DFT-HSE06 gives rhombohedral Cd2TeS [R3m] (carriers: both) a minimum direct CB1–CB2 splitting near the CBM (HSE06, up to 5 eV) of 2.23 eV, a mh* in the lightest direction (HSE06) of 0.21 m0, a HSE06 hole effective mass along the heaviest direction of 4.40 m0, an assured valence-band density of states effective mass at the HSE06 level of 0.49 m0, a HSE06 hole complexity factor of 1.9 and an assured hole Fermi surface complexity factor (HSE06) of 1.9.